First-principles data

## V8WGe in P2/m, No. 10
r2SCAN results
unit-cell volume (10 atoms): 135.9 Å³
volume per atom: 13.59 Å³

## Ba2SrZrH2O4 in P2_1/c, No. 14
r2SCAN results
cell volume (Z = 2): 329.8 Å³

## MoRe3 in Fm-3m, No. 225
r2SCAN results
cell volume V (16 atoms): 240.2 Å³

## Zr5CuSi3 in P63/mcm
r2SCAN results
conventional cell volume (Z = 2): 327.1 Å³
volume per atom: 18.17 Å³

## Y2TaReN6 in C2, No. 5
r2SCAN results
unit-cell volume: 615.6 Å³
number of atoms in the cell: 40
volume per atom: 15.39 Å³

## LaIn3 in Pm-3m, No. 221
SCAN results
volume of the unit cell (4 atoms): 107.4 Å³
volume per atom: 26.84 Å³

## L12 TiPd3
r2SCAN results
cell volume V (Z = 1): 59.00 Å³

## Ti4N3 in I4/mmm
SevenNet-0 (machine-learned potential) results
cell volume V: 152.4 Å³
number of atoms in the cell: 14

## Lu2HgF8 in C2/m, No. 12
r2SCAN results
volume of the conventional unit cell (22 atoms): 269.9 Å³

## fcc YH2
PBEsol results
volume of the conventional unit cell (Z = 4): 136.8 Å³

## Ca3Co13B2 in P6/mmm, No. 191
PBE results
volume of the conventional unit cell: 234.7 Å³
number of atoms in the cell: 18
volume per atom: 13.04 Å³

## Sc5Rh in C2/m, No. 12
PBEsol results
unit-cell volume (Z = 2): 254.5 Å³

## HfMoSe2Te2 in P2/m, No. 10
PBEsol results
remark: doubtful: it relaxed to a cell whose proportions differ from the given one's by over 8%
unit-cell volume: 141.8 Å³
number of formula units Z: 1
volume per atom: 23.63 Å³

## PtNi3Al4 in P4/mmm, No. 123
PET-MAD-S 1.6 (machine-learned potential) results
conventional cell volume (Z = 1): 99.52 Å³

## Hf3Rh2Pd in P4/mmm, No. 123
r2SCAN results
cell volume (6 atoms): 105.2 Å³

## Mn4NiBi4 in P4/mcc, No. 124
r2SCAN results
conventional cell volume: 496.3 Å³
number of atoms in the cell: 18
volume per atom: 27.57 Å³

## IrSiP in Pmn2_1, No. 31
mBEEF results
unit cell volume (Z = 2): 88.59 Å³

## Sc7Hg4B12 in R-3m, No. 166
r2SCAN results
volume of the unit cell (hexagonal axes): 874.2 Å³
number of atoms in the cell: 69
volume per atom: 12.67 Å³

## CdGe2Cl6 in C2/m, No. 12
rVV10 results
unit-cell volume: 459.1 Å³
number of atoms in the cell: 18

## ordered AgInTe1.5S0.5 in C2, No. 5
r2SCAN+rVV10 results
unit cell volume (16 atoms): 493.1 Å³

## TaWN in P3m1, No. 156
r2SCAN results
volume of the unit cell: 38.30 Å³
number of formula units Z: 1

## Ga6As3Sb2Bi in C2/m, No. 12
SevenNet-0 (machine-learned potential) results
volume of the unit cell: 543.3 Å³
number of formula units Z: 2

## K2InScS4 in P-3m1, No. 164
PBEsol results
unit cell volume (8 atoms): 183.0 Å³

## Ta5Nb3Co in Imm2, No. 44
PBEsol results
unit cell volume (18 atoms): 301.4 Å³